DFT results

Within DFT (r2SCAN), Sr2ZnF6 (Cmce) is found to have a Zn quadrupolar coupling magnitude of 19.1 MHz and a highest ν_NQR(Zn) of 5.45 MHz. monoclinic Rb3AsO3S (P21/m, #11) was studied in r2SCAN shifted to the HSE06 gap, where its long-wavelength refractive index equals 1.71, its optical dielectric constant equals 2.94, its n at 589 nm equals 1.74, its birefringence Δn at long wavelengths equals 0.094, its birefringence Δn at 589 nm equals 0.107 and its Abbe number (ν_d) equals 35.